Within r²SCAN, ScZrCo2 in Fm-3m is found to have an energy above hull of 0.0 meV/atom, a cohesive energy of 5.14 eV/atom, a states at Fermi level of 0.41 per eV per atom, an unenhanced Sommerfeld coefficient of 3.84 mJ/(mol K²) and a density of 6.60 g/cm³.
Ce2BiI2 in R-3m was studied in r²SCAN+rVV10, where its energy above hull equals 0.0 meV/atom, its cohesive energy equals 4.23 eV/atom, its states at Fermi level equals 0.78 per eV per atom, its unenhanced Sommerfeld coefficient equals 9.25 mJ/(mol K²), its density equals 6.30 g/cm³ and its formation energy with spin-orbit coupling equals -1.381 eV/atom.
CuAu2Zn3 in Cmmm was studied in r²SCAN, where its energy above hull equals 16 meV/atom, its cohesive energy equals 2.70 eV/atom, its states at Fermi level equals 0.24 per eV per atom, its unenhanced Sommerfeld coefficient equals 3.36 mJ/(mol K²), its density equals 12.35 g/cm³ and its formation energy with spin-orbit coupling equals -0.186 eV/atom.
Within r²SCAN+DMFT at 600 K with a fixed double counting, Ti$_{3}$MoC$_{4}$ in R$\bar{3}$m, #166 is found to have a magnetic ions' share of the states at the poorer edge of the gap by DMFT, taken as 0 if there is no gap or a wide band sets it of 0.00 % and an electronic heat capacity coefficient by DMFT of 4.56 mJ/(mol K²).